Calculated properties

Calculations on CrPt6Tl in P4/mmm with PBEsol+DMFT yield a largest paramagnetic-state d-shell local moment at long times of 3.170 μ_B and a largest equal-time local magnetic moment of any d shell of 3.497 μ_B.

With PBEsol+DMFT, we obtain for Cr$_2$MnSiSe$_6$ in R3 ((0001) in-plane biaxial strain of -1%) a largest paramagnetic-state d-shell local moment at long times of 4.350 μ_B and a largest equal-time local magnetic moment of any d shell of 4.408 μ_B.

With PBEsol+DMFT, we obtain for CoAu4Mg3 in I4/mmm a largest paramagnetic-state d-shell local moment at long times of 1.710 μ_B and a largest equal-time local magnetic moment of any d shell of 1.876 μ_B.

With PBEsol+DMFT, we obtain for V$_3$As$_2$ in P4/m ((110) in-plane biaxial strain of -4.5%) a largest paramagnetic-state d-shell local moment at long times of 1.096 μ_B, a largest equal-time local magnetic moment of any d shell of 2.150 μ_B and a quasiparticle mass renormalisation of 1.579.

With PBEsol+DMFT, we obtain for WNiP in P-62m a largest paramagnetic-state d-shell local moment at long times of 0.043 μ_B, a largest equal-time local magnetic moment of any d shell of 0.989 μ_B and a quasiparticle mass renormalisation of 1.079.

Calculations on NiCu$_4$Si$_2$S$_7$ in C2 with PBEsol+DMFT yield a largest paramagnetic-state d-shell local moment at long times of 0.787 μ_B and a largest equal-time local magnetic moment of any d shell of 1.068 μ_B.

Calculations on Pd$_3$Rh$_2$ in R-3m (uniaxial strain ε = -0.8% along [1-100]) with PBEsol+DMFT yield a largest paramagnetic-state d-shell local moment at long times of 0.203 μ_B, a largest equal-time local magnetic moment of any d shell of 1.352 μ_B and a quasiparticle mass renormalisation of 1.232.

With PBEsol+DMFT, we obtain for Ti$_3$O in R-3c a largest paramagnetic-state d-shell local moment at long times of 0.116 μ_B, a largest equal-time local magnetic moment of any d shell of 1.623 μ_B and a quasiparticle mass renormalisation of 1.247.

With PBEsol+DMFT, we obtain for a substitutional Pb impurity at the As site (Pb$_{\mathrm{As}}$) (site 2 of 3) in Rh$_3$VLa$_2$As$_4$ in C222 (sublattice concentration 1/12) a largest paramagnetic-state d-shell local moment at long times of 1.827 μ_B and a largest equal-time local magnetic moment of any d shell of 2.551 μ_B.

With PBEsol+DMFT, we obtain for IrFeTi$_2$ in Fm-3m a largest paramagnetic-state d-shell local moment at long times of 0.885 μ_B, a largest equal-time local magnetic moment of any d shell of 1.869 μ_B and a quasiparticle mass renormalisation of 2.041.

With PBEsol+DMFT, we obtain for Na2MnSiSe4 in P-4 (+1% biaxial strain in the (100) plane, other dimensions held) a largest paramagnetic-state d-shell local moment at long times of 4.762 μ_B and a largest equal-time local magnetic moment of any d shell of 4.788 μ_B.

Calculations on D022 VPt3 in I4/mmm with PBEsol+DMFT yield a largest paramagnetic-state d-shell local moment at long times of 0.654 μ_B, a largest equal-time local magnetic moment of any d shell of 1.978 μ_B and a quasiparticle mass renormalisation of 1.400.

Calculations on a (001)-oriented slab of NiPd$_2$ (approx. thickness: 12 Å, orientation: {110} (parent cubic basis), substitution: Pt for outermost Pd) with PBEsol+DMFT yield a largest paramagnetic-state d-shell local moment at long times of 0.678 μ_B, a largest equal-time local magnetic moment of any d shell of 1.075 μ_B and a quasiparticle mass renormalisation of 1.728.

Calculations on Pd$_5$Pt$_2$Fe$_7$ in P4/mmm (with the lattice vectors of Fe$_7$Pt$_2$Ni$_5$) with PBEsol+DMFT yield a largest paramagnetic-state d-shell local moment at long times of 2.393 μ_B and a largest equal-time local magnetic moment of any d shell of 2.675 μ_B.

With PBEsol+DMFT, we obtain for MnS$_2$ in P-3m1 a largest paramagnetic-state d-shell local moment at long times of 2.908 μ_B and a largest equal-time local magnetic moment of any d shell of 3.181 μ_B.

Calculations on CrW$_3$Ta$_2$N$_6$ in C2/m with PBEsol+DMFT yield a largest paramagnetic-state d-shell local moment at long times of 0.510 μ_B, a largest equal-time local magnetic moment of any d shell of 1.834 μ_B and a quasiparticle mass renormalisation of 1.236.

With PBEsol+DMFT, we obtain for a substitutional Ta impurity at the Hf site (Ta$_{\mathrm{Hf}}$) in C15 Fe$_2$Hf (Ta doping level: 12.5%) a largest paramagnetic-state d-shell local moment at long times of 0.963 μ_B and a largest equal-time local magnetic moment of any d shell of 2.036 μ_B.

With PBEsol+DMFT, we obtain for MnPd5 in Amm2 (-0.75% uniaxial strain along [100]) a largest paramagnetic-state d-shell local moment at long times of 4.132 μ_B and a largest equal-time local magnetic moment of any d shell of 4.207 μ_B.

With PBEsol+DMFT, we obtain for Pd$_3$Co$_3$Fe in Imm2 a largest paramagnetic-state d-shell local moment at long times of 2.595 μ_B and a largest equal-time local magnetic moment of any d shell of 2.816 μ_B.

With PBEsol+DMFT, we obtain for LiRh$_2$Ti in P4/mmm a largest paramagnetic-state d-shell local moment at long times of 0.078 μ_B, a largest equal-time local magnetic moment of any d shell of 1.545 μ_B and a quasiparticle mass renormalisation of 1.120.

With PBEsol+DMFT, we obtain for half-Heusler NiMgSb a largest paramagnetic-state d-shell local moment at long times of 0.052 μ_B and a largest equal-time local magnetic moment of any d shell of 0.903 μ_B.

With PBEsol+DMFT, we obtain for Co$_4$MoNb in P-6m2 a largest paramagnetic-state d-shell local moment at long times of 0.327 μ_B and a largest equal-time local magnetic moment of any d shell of 1.794 μ_B.